Computed values

[GGA-PBEsol] monoclinic cesium tin antimonide CsSnSb (#12), neutral Sn vacancy defect, supercell of 36 atoms: density of states N(E) averaged over approximately EF ± 0.4 eV = 0.295 states/eV per atom
[BEEF-vdW] tetragonal intermetallic MnFe2Ni (#99): density of states N(E) averaged over approximately EF ± 0.4 eV = 1.344 states/eV per atom, spin polarization near EF = 11.06 %, largest single-site spin moment (m_max) = 2.098 μB
[optB88-vdW] W2Ti2S3Te5 (P3m1): density of states N(E) averaged over approximately EF ± 0.4 eV = 0.453 states/eV per atom
[HSE] cubic potassium copper fluoride, neutral F vacancy defect, supercell of 40 atoms: density of states N(E) averaged over approximately EF ± 0.4 eV = 0.248 states/eV per atom
[N12] CaPd4P2 (P42/mnm), Sc substituting for Ca, 1 in 4: density of states N(E) averaged over approximately EF ± 0.4 eV = 0.531 states/eV per atom
[BLYP] TaNbCN (P-1): density of states N(E) averaged over approximately EF ± 0.4 eV = 0.306 states/eV per atom
[vdW-DF] tetragonal intermetallic TiPd2 (#139): density of states N(E) averaged over approximately EF ± 0.4 eV = 0.636 states/eV per atom
[optB88-vdW] tetragonal intermetallic Sc2AgZn (#123), substitutional Ta on the Sc site, 1 of 16 replaced: density of states N(E) averaged over approximately EF ± 0.4 eV = 0.925 states/eV per atom
[r²SCAN] Sc2Al2AsS3 (Imm2): density of states N(E) averaged over approximately EF ± 0.4 eV = 0.505 states/eV per atom, maximum phonon frequency at Γ (simulation cell) = 316.0 cm-1, enthalpy of mixing ΔH_mix from the I4/mmm end members Sc4AsS3 and Al4AsS3 = 96.38 meV per atom
[BEEF-vdW] AgNiF4 (P21/c), spins parallel: density of states N(E) averaged over approximately EF ± 0.4 eV = 0.399 states/eV per atom, spin polarization near EF = 42.75 %, largest single-site spin moment (m_max) = 1.230 μB
[HSE] cubic intermetallic Nb2VMo (#216), substitutional Hf on the vanadium site, 1 of 8 replaced: density of states N(E) averaged over approximately EF ± 0.4 eV = 0.967 states/eV per atom
[HSE] LaTiO3 (R-3c), F substituting for O, 1 in 18: density of states N(E) averaged over approximately EF ± 0.4 eV = 0.249 states/eV per atom
[GGA-PBEsol] triclinic intermetallic Mn5FePt2Ni8 (#2), ε_biax = -2% in the (001) plane: density of states N(E) averaged over approximately EF ± 0.4 eV = 1.300 states/eV per atom, spin polarization near EF = 18.09 %, largest single-site spin moment (m_max) = 2.660 μB, mean biaxial stress (tension positive) = -5.046 GPa
[DFT-LDA] trigonal Pd2Si (palladium silicide) (#157), substitutional Mn on the Pd site (11-fold site), 1 of 18 replaced: density of states N(E) averaged over approximately EF ± 0.4 eV = 0.248 states/eV per atom, spin polarization near EF = -25.84 %, total spin moment ms of the cell = 3.745 μB, largest single-site spin moment (m_max) = 3.446 μB
[BEEF-vdW] tetragonal intermetallic Sr2Cu4Ga3Sn (#115), substitutional Pd on the Cu site (site 3 of 3), 25% Pd doping: density of states N(E) averaged over approximately EF ± 0.4 eV = 0.473 states/eV per atom
[r²SCAN] orthorhombic intermetallic Sr4Mg3 (#65), substitutional Zn on the Mg site, 1 of 12 replaced: density of states N(E) averaged over approximately EF ± 0.4 eV = 1.017 states/eV per atom
[GGA-PBEsol] Mn2Ni9Sb (P4/mmm): density of states N(E) averaged over approximately EF ± 0.4 eV = 0.975 states/eV per atom, spin polarization near EF = 5.05 %, largest single-site spin moment (m_max) = 3.095 μB
[HSE] VW5Mo6 (Immm), neutral V-on-Mo antisite (next to 1 V and 7 W), 24-atom cell: density of states N(E) averaged over approximately EF ± 0.4 eV = 0.366 states/eV per atom
[r²SCAN] rhombohedral intermetallic WCo3 (#166): density of states N(E) averaged over approximately EF ± 0.4 eV = 0.586 states/eV per atom, spin polarization near EF = -9.31 %, largest single-site spin moment (m_max) = 0.837 μB
[vdW-DF] Y6In2NO (Fm-3m), S substituting for N, 25% S: density of states N(E) averaged over approximately EF ± 0.4 eV = 0.507 states/eV per atom
[r²SCAN] Y8Sb3Te4 (C2/m), P substituting for Te (site 3 of 3), 1 in 8: density of states N(E) averaged over approximately EF ± 0.4 eV = 0.433 states/eV per atom
[rMS-RPBEl] tetragonal intermetallic Mg2LaZn4 (#139), neutral Mg vacancy defect, supercell of 28 atoms: density of states N(E) averaged over approximately EF ± 0.4 eV = 0.451 states/eV per atom
[OFR2] Sn2CdS3 (Cmmm), Amm2 order: density of states N(E) averaged over approximately EF ± 0.4 eV = 0.134 states/eV per atom
[LAK] Zr3Ir2PdAl3 (P-62m): density of states N(E) averaged over approximately EF ± 0.4 eV = 0.400 states/eV per atom